r2SCAN+rVV10 predicts that Cs3Ag3Ta2S8 (space group C2) has an electron effective mass of 1.40 electron masses.
BEEF-vdW gives S1 Sb1 Sc1 Se2 (space group Pm) an electron effective mass of 0.77 electron masses.
r2SCAN+rVV10 predicts that H1 K4 P1 (space group C2/c) has an electron effective mass of 0.78 electron masses.
r2SCAN+rVV10 gives cesium silver bromide (CsAgBr6) (space group P-1) an electron effective mass of 0.59 electron masses.
r2SCAN+rVV10 predicts that C9H7N5 (space group P-1) has an electron effective mass of 3.30 electron masses.
r²SCAN predicts that europium indium fluoride (EuInF6) (space group Fm-3m) has an electron effective mass of 12.00 electron masses.
r²SCAN gives As3 K1 Mg3 O12 Pd1 (space group C2/c) an electron effective mass of 13.00 electron masses.
r²SCAN gives iron arsenide (FeAs4) (space group C222_1) an electron effective mass of 1.10 electron masses.
r2SCAN+rVV10 gives C9H8BrIOSe (space group P2_1) an electron effective mass of 4.20 electron masses.
r2SCAN+rVV10 gives PtO2 (space group P63mc) an electron effective mass of 0.99 electron masses.
rev-vdW-DF2 gives Ga2Si4O11 (space group P-1) an electron effective mass of 0.49 electron masses.
GGA-PBEsol gives SrNiH6 (space group R-3m) an electron effective mass of 0.40 electron masses.
r²SCAN predicts that potassium yttrium copper oxide (KYCu2O4) (space group P4/mmm) has an electron effective mass of 0.84 electron masses.
r2SCAN+U+rVV10 gives K2VBr5 (space group C2) an electron effective mass of 22.00 electron masses.
WC gives magnesium mercury oxide (Mg4HgO5) (space group I4/m) an electron effective mass of 0.28 electron masses.
r2SCAN+rVV10 gives C6H4AgN3O3 (space group P-1) an electron effective mass of 3.40 electron masses.